DFT results

compound & symmetry & case & theory & softest optical mode frequency at q = 0 (negative if unstable) [cm⁻¹] \\
\hline
chalcopyrite ZnSnAs2 & I-42d & +1% biaxial strain in the (001) plane & PET-MAD-S 1.6 (machine-learned potential) & 72.44 \\